Calculated properties

crystal & space group & theory & remark & result \\
\hline
Al2 Mo1 & Fmmm, #69 & PET-OMAD-S (machine-learned potential) & - & conventional cell volume 183.1 Å³; number of atoms in the cell 12 \\
Li$_{3}$MnO$_{4}$ (lithium manganate(V)) & P$\bar{4}$3m, #215 & r2SCAN+U & - & conventional cell volume 82.16 Å³; number of formula units Z 1 \\
Al3 As1 P2 S3 Zn3 & Cm, #8 & PBEsol & - & conventional cell volume (Z = 2) 485.8 Å³ \\
C1 Hf1 N1 Zr1 & Pmm2, #25 & r2SCAN-L & - & conventional cell volume (8 atoms) 98.43 Å³ \\
Au2 In4 Ni1 & R$\bar{3}$m, #166 & HSE06 & - & conventional cell volume (hexagonal axes) 451.8 Å³; number of formula units Z 3 \\
H6 Ir1 Na1 Sn1 & P3m1, #156 & PET-MAD-S 1.6 (machine-learned potential) & - & conventional cell volume 107.6 Å³; number of formula units Z 1 \\
Al1 As8 B7 & Imm2, #44 & PET-MAD-S 1.6+D3(BJ) (machine-learned potential) & - & conventional cell volume (Z = 2) 620.5 Å³ \\
Al3 As2 Ga1 P2 & Cmm2, #35 & HSE12 & - & conventional cell volume (16 atoms) 345.2 Å³ \\
Ir1 Se1 Sn1 & P2$_{1}$/c, #14 & PET-MAD-S 1.6 (machine-learned potential) & - & conventional cell volume (12 atoms) 244.2 Å³ \\
O6 Te1 Tl2 & P4$_{2}$/mnm, #136 & PBEsol & - & conventional cell volume 243.2 Å³; number of formula units Z 2; volume per atom 13.51 Å³ \\
Ag2 Ge1 Hg1 S2 Te2 & Fmm2, #42 & SevenNet-0 (machine-learned potential) & doubtful: it relaxed to a cell whose proportions differ from the given one's by over 8% & conventional cell volume (Z = 4) 907.6 Å³ \\
Al1 K1 Te2 & I4/mcm, #140 & TPSS & - & conventional cell volume 527.2 Å³; number of formula units Z 4 \\
Cu2 S1 Te1 & Cm, #8 & optB88-vdW & - & conventional cell volume 172.1 Å³; number of atoms in the cell 8 \\
TaNbCN & P-6m2 & PET-MAD-S 1.6 (machine-learned potential) & - & conventional cell volume (8 atoms) 89.83 Å³ \\
Ti2CuAl & Cmmm & r2SCAN & - & conventional cell volume (Z = 2) 120.6 Å³ \\
TlAtCl4 & Fddd & r2SCAN+rVV10 & - & conventional cell volume (48 atoms) 1563 Å³; volume per atom 32.57 Å³ \\
C3 Ta2 Ti2 W2 & C2/m, #12 & PBEsol & - & conventional cell volume (Z = 2) 229.8 Å³; volume per atom 12.77 Å³ \\
B2 Mg1 Si2 & Pnnm, #58 & PBEsol & - & conventional cell volume (10 atoms) 135.7 Å³ \\
Al1 O5 Sc1 Ti1 & Cmc2$_{1}$, #36 & r2SCAN & - & conventional cell volume 361.0 Å³; number of formula units Z 4 \\
Rh3 Th7 & P6$_{3}$mc, #186 & r2SCAN+D4 & - & conventional cell volume (Z = 2) 538.8 Å³ \\
Ba4 Fe1 O12 Sb2 Sr1 & I4/mmm, #139 & r2SCAN+U & - & conventional cell volume (40 atoms) 599.6 Å³ \\
As2 C1 Ca3 V1 & P$\bar{6}$m2, #187 & MACE-MPA-0 (machine-learned potential) & - & conventional cell volume 153.1 Å³; number of atoms in the cell 7 \\
K2Ti3Cl9 & P-1 & r2SCAN+U+rVV10 & - & conventional cell volume 716.5 Å³; number of formula units Z 2 \\
Ba1 I1 S1 & C2/m, #12 & BLYP+D3 & - & conventional cell volume (12 atoms) 446.2 Å³ \\
N4 V1 W3 & P3m1, #156 & PET-OMat-S (machine-learned potential) & - & conventional cell volume (8 atoms) 93.13 Å³ \\
LaYAg2 & P4/mmm & r2SCAN & - & conventional cell volume 103.1 Å³; number of atoms in the cell 4; volume per atom 25.77 Å³ \\
Au1 Ca2 Ga3 Pd4 & P$\bar{4}$m2, #115 & r2SCAN & - & conventional cell volume (10 atoms) 189.4 Å³ \\
Mo1 N2 Ru1 & P6$_{3}$/mmc, #194 & PBEsol & - & conventional cell volume (8 atoms) 77.79 Å³; volume per atom 9.724 Å³ \\
hcp sodium & - & PET-OMAD-S (machine-learned potential) & - & conventional cell volume 72.84 Å³; number of atoms in the cell 2 \\
Hf3 O11 Ta2 & Pnna, #52 & HSE06 & - & conventional cell volume 782.7 Å³; number of formula units Z 4; volume per atom 12.23 Å³ \\
Ag4 Ba3 La1 & R$\bar{3}$m, #166 & r2SCAN & - & conventional cell volume (hexagonal axes) 768.9 Å³; number of atoms in the cell 24 \\
In2AlN3 & P3m1 & PET-OMAD-S (machine-learned potential) & - & conventional cell volume 165.5 Å³; number of atoms in the cell 12 \\